First-principles data

| Crystal | Space group | Method | Result | observed |
|---|---|---|---|---|
| EuIrAl2 intermetallic | Cmcm | r2SCAN+U | divalent-to-trivalent valence transition energy 0.40 eV per ion; relative volume decrease for the 2+ → 3+ valence transition 8.7 % | - |
| cobalt manganese fluoride (CoMn2F6) | P-1 | r2SCAN+U | maximum local magnetic moment 4.26 μB; saturation magnetisation μ_0M_s 0.21 T; magnetic energy difference ΔE = E_other − EFM (lowest-energy other order) -20.2 meV per magnetic atom | - |
| TeCl2 | C2 | r2SCAN+rVV10 | total magnetic moment per atom 0.00 μB/atom | - |
| CsS3 | P-1 | r2SCAN+rVV10 | D_calc 3.15 g/cm3; decomposition energy (negative if stable) -6 meV per atom; energy of cohesion 3.19 eV per atom | density 3.076 g/cm³ (triclinic) |